Formula & Theory & Remark & Allen-Feldman thermal conductivity at 300 K [W/(m K)] & Thermal diffusivity at 300 K [mm²/s] \\
\hline
(Hf$_{0.8}$Ti$_{0.2}$)O$_2$ glass & r2SCAN+rVV10 & a learned potential made the glass; this method failed its lab check; its conductivities tend to be low & 0.855 & 0.332 \\